{"compound": "BiBTeO5", "space_group": "P1", "method": "r²SCAN+rVV10", "magnetic moment [μB per formula unit]": 0.00}
{"compound": "Fr3AlCl6", "space_group": "C2/c", "method": "r²SCAN+rVV10", "magnetic moment [μB per formula unit]": 0.00}
{"compound": "Nb7Fe6 mu phase", "method": "r2SCAN", "magnetic moment [μB per formula unit]": 0.00}
{"compound": "MgMn2SbBi", "space_group": "P3m1", "method": "RPBE", "magnetic moment [μB per formula unit]": 0.20}
{"compound": "Fe2Pt3Pd3", "space_group": "P4mm", "method": "PBE", "remark": "another spin order may be lower", "magnetic moment [μB per formula unit]": 8.64}
{"compound": "Zn3CrN4", "space_group": "Pmn2_1", "method": "r2SCAN", "magnetic moment [μB per formula unit]": 0.00}
{"compound": "NpP2ClO8", "space_group": "C2/m", "method": "r2SCAN", "magnetic moment [μB per formula unit]": 0.00}
{"compound": "Co2Hf2Ta2O11", "space_group": "P-1", "method": "PBE", "magnetic moment [μB per formula unit]": 0.00}
{"compound": "MnAu3", "space_group": "I4/mmm", "method": "r2SCAN", "remark": "other calculations of this phase find no net moment", "magnetic moment [μB per formula unit]": 4.45}
{"compound": "Ti4SiN3", "space_group": "P63/mmc", "method": "r2SCAN", "magnetic moment [μB per formula unit]": 0.00}
{"compound": "BaHfSe3", "space_group": "P6_3/mmc", "method": "r²SCAN+rVV10", "magnetic moment [μB per formula unit]": 0.00}
{"compound": "Zr3MnO", "space_group": "Pm-3m", "method": "PBEsol", "remark": "another spin order may be lower", "magnetic moment [μB per formula unit]": 2.60}